Computed values

| crystal | symmetry | method | result | observed |
|---|---|---|---|---|
| Co2FeGa | Fm-3m | r²SCAN | energy above hull 0.0 meV/atom; cohesive energy 4.49 eV/atom; states at Fermi level 0.34 per eV per atom; unenhanced Sommerfeld coefficient 3.24 mJ/(mol K²); density 8.86 g/cm³ | - |
| Ru4CaB4 | P42/n, No. 86 | r²SCAN | energy above hull 18 meV/atom; cohesive energy 6.19 eV/atom; states at Fermi level 0.81 per eV per atom; unenhanced Sommerfeld coefficient 17.10 mJ/(mol K²); density 7.30 g/cm³ | - |
| SrH2 (strontium hydride) | Fm-3m, No. 225 | GGA-PBEsol | mean linear thermal expansion coefficient at 300 K 12.22 10⁻⁶/K; mean Grüneisen parameter at 300 K 0.978; heat capacity at constant pressure at 300 K 42.36 J/(mol K); entropy at 298.15 K 48.06 J/(mol K) | SrH2 (Pnma): heat capacity 9.61 cal/(mol K) (298.15 K), standard entropy 54 J/(mol K) (298 K) |
| RhSbP | P21/c, No. 14 | r²SCAN | vibrational entropy (50 K) 4.8 J/(mol K); vibrational entropy (100 K) 21.6 J/(mol K); vibrational entropy (200 K) 55.2 J/(mol K); vibrational entropy (298 K) 80.7 J/(mol K); vibrational entropy (600 K) 129.9 J/(mol K); vibrational entropy (1000 K) 167.4 J/(mol K) | - |